DFT results

| compound | space group | case | method | remark | result | experiment |
|---|---|---|---|---|---|---|
| melt-quenched amorphous Si₀.₅₂Ti₀.₂₅B₀.₁₄Ge₀.₀₉O₁.₉₃ | - | - | r2SCAN+rVV10 | a learned potential made the glass | density 2.631 g cm⁻³; Young's modulus 58.901 GPa; average cation coordination 4.029; mean bond length ⟨d⟩ 1.669 Å; energy of formation from the elements -2.869 eV per atom | - |
| Ba2ZnSi2O7 | C2/c | F on O's site, site 8f at 0.11 0.13 0.13 | r2SCAN with HSE06 band edges | - | number of singly occupied orbitals in the +1 charge state 0.00; number of singly occupied orbitals in the 0 charge state 1; number of singly occupied orbitals in the -1 charge state 0.00 | - |
| Y₃Ir₂Si₄ | C2/m | - | DFT (r2SCAN) | - | 11 component of the elastic stiffness tensor in Voigt notation 165 GPa; 12 component of the elastic stiffness tensor in Voigt notation 102 GPa; 13 component of the elastic stiffness tensor in Voigt notation 83.6 GPa; 22 component of the elastic stiffness tensor in Voigt notation 202 GPa; 23 component of the elastic stiffness tensor in Voigt notation 106 GPa; 33 component of the elastic stiffness tensor in Voigt notation 174 GPa | - |
| Bi₁₀O₁₂(SeO₄)₃ | C2 | Mg_Bi, on the 4c site with fractional coordinates (0.24, 0.5, 0.82) | r2SCAN with HSE06 band edges | further charges may be stable | number of singly occupied orbitals in the +2 charge state 1; number of singly occupied orbitals in the +1 charge state 0.00; number of singly occupied orbitals in the -1 charge state 0.00 | - |
| Ca2TiPt4Ge3 | P-4m2 | - | DFT (r2SCAN) | - | CIE L* 76; a* -3; b* 3; chroma in the CIE L*a*b* colour space 4 | - |
| BaScPt₂Zn | I-4m2 | - | DFT (r2SCAN) | - | average net Bader charge per Ba atom 1.24 e; average net Bader charge per Sc atom 1.58 e; average net Bader charge per Pt atom -1.49 e; average net Bader charge per Zn atom 0.16 e | - |
| BaHfSeS₂ | P4/mmm | - | r2SCAN+rVV10 | - | density of states effective mass for electrons 0.72 m_0; CB effective density of states at 300 K 1.5e+19 per cm³; CB1–CB2 separation 0.00 eV; hole eff. mass 0.82 m_0; mh* (DOS) 1.6 m_0; effective valence band density of states (300 K) 5.2e+19 per cm³ | - |
| La₁₁Ni₄Si₆ | C2/m | - | DFT (r2SCAN) | - | E_form -0.64 eV per atom | - |
| dinickel boride | I4/mcm | Cᵢ | DFT (r2SCAN) | - | Eb of one added C atom -2.49 eV; V(host + one C atom) − V(host) 10.4 Å^3; total magnetic moment of the cell with one extra C atom relative to the pristine cell 0.00 μB | - |
| Rh₃Pd | P4/mmm | Ir_Rh (next to 12 Rh), sublattice concentration 1/24 | DFT (r2SCAN) | - | a 2.704 Å; c 7.677 Å; average distance from the dopant site to its 12 nearest neighbors 2.672 Å; relative change in volume per atom 0.105 % | - |
| strontium disilicide | P4₂/mmc | - | DFT (r2SCAN) | - | bulk modulus B 55 GPa | SrSi2 (SrSi2 type, P4332): bulk modulus 50.3 GPa |
| CrMoO₄ | Cmmm | - | r2SCAN+U | has imaginary modes; without LO-TO splitting | highest-frequency Γ mode without LO–TO splitting 778 cm⁻¹ | - |
| zinc metaarsenite | P2₁/c | N_O, atomic position 4e: 0.39, 0.63, 0.08 | r2SCAN+rVV10 with HSE06 band edges | - | PL FWHM (300 K, electron capture, initial charge 0) 0.58 eV | - |
| silver tantalate | R3c | - | DFT (r2SCAN) | - | shear modulus G 74.0 GPa; Young's modulus 196 GPa; lateral contraction ratio ν 0.32; density 9.23 g cm⁻³; incompressibility K 182 GPa; A^U 0.30 | AgTaO3 (perovskite type): density 9.244 g/cm³ (X-ray cell volume) |
| La₃In₅O₁₂ | Ia-3d | - | DFT (r2SCAN) | - | shear modulus G 53.3 GPa; Young's modulus 141 GPa; lateral contraction ratio ν 0.32; density 6.58 g cm⁻³; incompressibility K 131 GPa; A^U 0.00 | - |
| Sr₃YMg₄ | P4/mmm | (001) slab, top layer Mg, then Sr, Mg and Y | DFT (r2SCAN) | - | work function φ 3.34 eV | - |
| BaCaBi | P4/nmm | - | r2SCAN+rVV10 | - | unscreened Drude plasma frequency ħω_p 1.23 eV; energy of the lowest plasmon mode 10.10 eV; absorptance averaged over the solar spectrum in the opaque limit 67 %; T_vis of a 10 nm film 46 %; width of the energy range where the principal components of Re ε differ in sign 0.00 eV; average interband ε₂ between 800 and 2500 nm 6.5 | - |
| cubic cadmium(II) sulfide | F-43m | shear strain of +1.5% between the [110] and [001] directions | DFT-PBEsol | - | E_strained − E_unstrained 0.455 meV atom⁻¹; tangential stress 0.392 GPa | - |
| Zr₃Si | P4₂/n | for T = 300 K | DFT (r2SCAN) | - | median phonon mean free path for heat conduction 55 nm; median group speed of heat-conducting phonon modes 2.9 km s⁻¹; thermal-conductivity-weighted median phonon lifetime 20 ps | - |
| Sr2TaN3 | C2/c | (001) surface, 6.2 Å film | DFT (r2SCAN) | - | surface ionization potential (IP) 3.87 eV | - |
| ordered Zr₂Sn₀.₅Ge₀.₅C | P-6m2 | - | DFT (r2SCAN) | - | electric field gradient Vzz at Sn -32.0 ×10²¹ V/m²; electric field gradient asymmetry η at the tin nucleus 0.00; electric field gradient Vzz at Ge -21.0 ×10²¹ V/m²; electric field gradient asymmetry η at the germanium nucleus 0.00; magnitude of CQ(Ge) 99.6 MHz; frequency of the uppermost Ge NQR line 16.6 MHz | - |
| Sr₂MgAl₃Ge₄ | P-4m2 | - | DFT (r2SCAN) | - | V/N 22.2 Å3/atom | - |
| hexagonal GaN(11-20)/Ge₂ON₂(110) junction | - | - | r2SCAN+rVV10 with HSE06 band edges | - | ΔEv (GaN relative to Ge₂ON₂) 1.10 eV; ΔEc (GaN relative to Ge₂ON₂) -0.163 eV | - |
| Cs₂LiGaF₆ | P-3m1 | - | the RPA on formation and cohesion (on r2SCAN's orbitals) | - | energy of formation from the elements within the RPA -3.04 eV per atom | - |